DFT results

AMSET without the carriers' screening of phonons (r²SCAN's bands fitted to HSE06's, with spin-orbit coupling) gives trigonal PoSe$_{2}$ [P$\bar{3}$m1] (temperature: 300, bands: hse06, carriers: electrons, doping: 19) a μ$_{n}$ at 300 K from AMSET of 194 cm2/V·s, a second-best-axis μ$_{n}$ at 300 K computed with AMSET of 248 cm2/V·s, a polar optical phonon (POP) fraction of intrinsic electron scattering at 300 K of 95 %, an electron POP scattering rate at 300 K (undoped crystal) of 41.1 per ps, a μ$_{e}$ (n = 10¹⁹ cm⁻³, 300 K, AMSET) of 163 cm2/V·s and an AMSET n-type conductivity at 300 K for n = 10¹⁹ cm⁻³ of 261 S/cm.

AMSET without the carriers' screening of phonons (r²SCAN's bands fitted to HSE06's, with spin-orbit coupling) gives tetragonal NaCu$_{7}$Ti$_{2}$Se$_{8}$ [P$\bar{4}$m2] (temperature: 300, bands: hse06, carriers: electrons, doping: 19) a μ$_{n}$ at 300 K from AMSET of 13 cm2/V·s, a second-best-axis μ$_{n}$ at 300 K computed with AMSET of 13 cm2/V·s, a polar optical phonon (POP) fraction of intrinsic electron scattering at 300 K of 76 %, an electron POP scattering rate at 300 K (undoped crystal) of 35.2 per ps, a μ$_{e}$ (n = 10¹⁹ cm⁻³, 300 K, AMSET) of 6 cm2/V·s and an AMSET n-type conductivity at 300 K for n = 10¹⁹ cm⁻³ of 10 S/cm.